First-principles data

- BaSrS2 [No. 166]: r2SCAN+rVV10 ⟨q_Bader⟩(Ba) 1.45 e, ⟨q_Bader⟩(Sr) 1.53 e, ⟨q_Bader⟩(S) -1.49 e
- Li3Tl3CaI8 [No. 166]: r2SCAN+rVV10 ⟨q_Bader⟩(Li) 0.91 e, ⟨q_Bader⟩(Tl) 0.59 e, ⟨q_Bader⟩(Ca) 1.52 e, ⟨q_Bader⟩(I) -0.75 e